YScRhCu [F$\bar{4}$3m, cubic]
functional: r²SCAN
ε$_{1}$ at 633 nm: -1.2
imaginary part of the dielectric constant at a wavelength of 633 nm: 9.7

La$_{2}$CoCrO$_{6}$ [P2$_{1}$/c, monoclinic]
functional: r2SCAN+U
electron effective mass m*: 1.60 mₑ

Ag$_{2}$GaBO$_{4}$ [I$\bar{4}$, tetragonal], biaxially strained by +0.75% in the (001) plane
functional: N12-SX
theoretical minimum vertical band gap: 2.328 eV
energy relative to the unstrained structure: 0.399 meV atom⁻¹
mean in-plane stress (negative in compression): 0.925 GPa

CaInN [P4/nmm, tetragonal]
functional: r²SCAN
mean atomic volume: 18.3 Å³/atom

Al$_{5}$C$_{3}$N [P6$_{3}$/mmc, hexagonal], C self-interstitial (C$_{i}$)
functional: r2SCAN with HSE06 band edges
photoluminescence linewidth at room temperature for recombination of a conduction-band electron with the defect in charge state +1: 0.56 eV

MgMnF6 [R-3]
functional: r2SCAN+U
effective density of states in the valence band at room temperature: 4.4e+20 cm⁻³
valence-band separation E$_{v1}$ − E$_{v2}$ within the VBM spin channel: 0.09 eV
energy spacing ΔE between the α- and β-spin valence-band tops: 0.46 eV

LaTi$_{3}$O$_{7}$ [P2$_{1}$/m, monoclinic]
functional: r2SCAN+U
electron effective mass m*: 4.40 mₑ

Sr$_{2}$Mg$_{5}$Al$_{5}$ [Pmmm, orthorhombic]
functional: r²SCAN
unscreened Drude plasma frequency ħω_p: 5.00 eV
smallest eigenvalue of the unscreened plasma frequency tensor: 4.10 eV
energy of the lowest plasmon mode: 11.76 eV
−ε′/ε″ (633 nm): 0.41
solar energy absorption of an opaque layer: 31 %
light transmittance τ$_{v}$ of a 10 nm layer: 18 %

Ca$_{2}$Rh [Fm$\bar{3}$m, cubic]
functional: r²SCAN
remark: without LO-TO splitting
highest optical phonon frequency at Γ: 199 cm⁻¹

Ti$_{4}$VFe [C2/m, monoclinic]
functional: r²SCAN
fractional change in magnetic moment per fractional change in volume: 3.90
bulk modulus: 114 GPa

AgBi$_{2}$IrO$_{6}$ [R3, rhombohedral]
functional: r²SCAN
Ir 5d PDOS per atom integrated over occupied states: 6.6
centre of gravity of the occupied Ir 5d states with respect to the Fermi energy: -3.79 eV
O 2p PDOS per atom integrated over occupied states: 4.9
centre of gravity of the occupied O 2p states with respect to the Fermi energy: -4.34 eV

EuPtAs [I4$_{1}$md, tetragonal]
functional: r²SCAN
compression modulus: 97 GPa